First-principles data

| Formula | Space group | Theory | Result |
|---|---|---|---|
| K2PtP2 | Cmcm | DFT (r2SCAN) | volume of the unit cell (20 atoms) 529.7 Å³; volume per atom 26.48 Å³ |
| CoCuAgAl2 | Cmcm | EAM (force field) | unit cell volume (Z = 4) 296.1 Å³ |
| Sn2HfTiO6 | Fm-3m | DFT (LDA) | cell volume V 499.5 Å³; number of formula units Z 4 |
| Co2PdSe4 | C2/m | hybrid DFT (HSE06) | conventional cell volume 247.6 Å³; number of atoms in the cell 14 |
| Tl8Al4Si2Te3Se11 | P1 | r2SCAN+rVV10 | conventional cell volume 826.3 Å³; number of formula units Z 1 |
| Mo2ReSnS8 | Amm2 | rVV10 | volume of the conventional unit cell 953.1 Å³; number of formula units Z 4 |
| Rb2LaScSe4 | P2/m | r2SCAN+rVV10 | volume of the conventional unit cell (8 atoms) 243.8 Å³; volume per atom 30.48 Å³ |
| Ta3V7Si6 | Cm | DFT (r2SCAN) | volume of the conventional unit cell 440.3 Å³; number of atoms in the cell 32 |
| CaYScO4 | Pnma | hybrid DFT (HSE06) | cell volume (28 atoms) 352.5 Å³ |
| SrFeInO4 | R3m | r2SCAN+U | conventional cell volume (hexagonal axes) 308.9 Å³; number of atoms in the cell 21; volume per atom 14.71 Å³ |
| Cu3VS3Se | R3m | B3LYP | volume of the conventional unit cell (hexagonal axes) 533.1 Å³; number of formula units Z 3 |
| SnPtS3Te | P3m1 | r2SCAN+rVV10 | conventional cell volume 137.8 Å³; number of formula units Z 1 |